Computed values

GGA-PBEsol run on La2Mn2CGa2 in C2/m, monoclinic (remark: another spin order may be lower) finished: net moment = 2.96 μB/formula unit
GGA-PBE run on MgO2 in P6/mmm, hexagonal finished: magnetic moment per formula unit = 0.00 μB
HSE run on Sc10CoRu in P-1 (remark: another spin order may be lower) finished: total spin moment = 0.62 μB per formula unit
GGA-PBE run on CsPtTl in F-43m, cubic finished: magnetic moment = 0.00 μB/formula unit
r²SCAN run on KCuMoS4 in I-4 finished: net moment = 0.00 μB/formula unit
GGA-PBE run on Li3Al in Fm-3m, cubic finished: net moment = 0.00 μB/formula unit
r²SCAN run on ZrGe7 in R-3m, rhombohedral finished: total spin moment = 0.00 μB per formula unit
TM run on D88 Mn5Ge3 finished: total magnetic moment = 13.18 μB per formula unit
r²SCAN run on K2MgHfO4 in P2/m, monoclinic finished: total spin moment per formula unit = 0.00 μB
r²SCAN run on RbCu2Si in P-6m2, hexagonal finished: magnetic moment = 0.19 μB/formula unit
r²SCAN run on InAlF4 in Imma finished: magnetic moment = 0.00 μB/formula unit
HSE run on RbCrS2 in C2/c, monoclinic (remark: doubtful: it relaxed to a cell whose proportions differ from the given one's by over 8%) finished: net magnetic moment = 0.00 μB/formula unit